formula & space group & case & theory & result & observed \\
\hline
orthorhombic SrGa2S4 (strontium thiogallate) & Cccm & - & r2SCAN+rVV10 & enthalpy of formation -1.4 eV atom⁻¹ & - \\
monoclinic ordered Ba0.5Sr2.5Ga2 & C2/m & - & r²SCAN & single-crystal elastic constant C46 -2.5 GPa & - \\
Eu2In & Pnma & - & r²SCAN & magnetic moment 0.0 μ_B/atom & saturation moment per atom = 4.8 μB (Co2Si type, 5 K) \\
cubic GaZn2Zr & Fm-3m & - & PET-OMat-S (machine-learned potential) & lowest zone-center optical phonon frequency (negative if imaginary) 116.7 cm-1 & - \\
P-4m2 Ga2AsP(100) [zincblende (110)] on Pnma MoO3(100) & - & - & r2SCAN+rVV10 & work of separation 0.484 J/m^2; shortest distance across the interface 1.97 Å; interface dipole -1.20 eV & - \\
triclinic C5H6N3Br & P-1 & - & r2SCAN+rVV10 shifted to the HSE06 gap & static refractive index n(0) 1.78; ε∞ 3.17; refractive index at 589 nm 1.83; long-wavelength birefringence 0.485; birefringence at 589 nm 0.540; νd 21 & - \\
SeS & P1 & holes & HSE06 + spin-orbit coupling & Seebeck coefficient (1e+18 cm⁻³ doping, 900 K) 704 uV/K; Seebeck coefficient (1e+19 cm⁻³ doping, 900 K) 505 uV/K; Seebeck coefficient (1e+20 cm⁻³ doping, 900 K) 309 uV/K; Seebeck coefficient (1e+21 cm⁻³ doping, 900 K) 127 uV/K & - \\
rock salt barium selenide & - & - & optB88-vdW & enthalpy of formation -2.2 eV atom⁻¹ & formation enthalpy = -89 kcal/mol, or -1.93 eV/atom (298.15 K) \\